At the r2SCAN level, Ni3Cu2Ge in Cmmm shows a resistivity × MFP, worst axis of 18.1 ×10⁻¹⁶ Ω m².

According to PET-MAD-S 1.6 (machine-learned potential), BaNiBr6 in R-3m has a G$_{VRH}$ of 10.07 GPa, an aggregate Young's modulus Y (VRH) of 26.27 GPa, a C11 of 26.30 GPa, a C12 of 16.33 GPa, a C13 of 17.47 GPa and a C33 of 59.40 GPa.

At the r2SCAN level, Zr6RuCu5 in Cmmm shows a Zr 4d PDOS at E$_F$ (states/eV/Zr atom) of 1.23, a Ru 4d PDOS at E$_F$ (states/eV/Ru atom) of 0.24 and a Cu 3d PDOS at E$_F$ (states/eV/Cu atom) of 0.20.

At the r2SCAN level, Cu$_6$WSiS$_8$ in P6$_3$mc shows a one-dimensional rms displacement of Cu atoms at 0 K of 0.050 Å, a one-dimensional rms displacement of W atoms at 0 K of 0.030 Å, a one-dimensional rms displacement of Si atoms at 0 K of 0.047 Å and a one-dimensional rms displacement of S atoms at 0 K of 0.049 Å.